First-principles data

* YIn₅O₉ (space group No. 8): GGA-PBEsol E_f -1.94 eV per atom
* largely disordered Ba₃Cu electrode on a-ZrO₂: r²SCAN with HSE06 band edges (remark: a learned potential made the glass; doubtful) barrier height Φ_Bp 4.405 eV
* CdIn₂GeSb₄ (space group No. 121): SG4 V/N 32.7 Å³ per atom
* K₂SI₃Br₃ (space group No. 42), +2.4% biaxial strain in the (001) plane, other dimensions held: GGA-PBEsol electron effective mass m* 0.25 m_e
* SrNi₂(AsO₄)₂ (space group No. 148), (011̄5) face, O termination above 2 O, from the bulk band edges: HSE surface IP 8.60 eV
* ZnCd5S4Te2 (space group P1): GGA-PBEsol bulk modulus K 55 GPa
* CsAgZnCl4 (space group P21/m): r²SCAN+rVV10 mean Bader charge on cesium atoms 0.88 e, mean Bader charge on silver atoms 0.61 e, mean Bader charge on zinc atoms 1.15 e, mean Bader charge on chlorine atoms -0.66 e
* Mn₃Fe₂O₈ (space group No. 31): r²SCAN+U mean Bader charge on manganese atoms 1.91 e, mean Bader charge on iron atoms 1.84 e, mean Bader charge on oxygen atoms -1.18 e
* La₂AsTe (space group No. 123), Te_As (q = 0), 32-atom cell, from the pure elements: r²SCAN+SOC (remark: doubtful: it includes the strain energy of another functional's geometry) defect formation energy -0.20 eV
* Sr₃In₁₁ (space group No. 12), La_Sr (12-fold site), 1 in 6: MACE-MPA-0 (machine-learned potential) substitution energy -0.02 eV
* W2SSeTe2 (space group P3m1), neutral S-on-Se antisite, 24-atom cell: RS-DDH computed widest gap in the density of states around E_F 0.829 eV, computed ε(lowest unoccupied) − ε(highest occupied) 0.829 eV
* Cs2GaSb2 (space group Pnma): r²SCAN+rVV10 average second-order on-site IFC of Cs atoms 23 N/m, average second-order on-site IFC of Ga atoms 122 N/m, average second-order on-site IFC of Sb atoms 92 N/m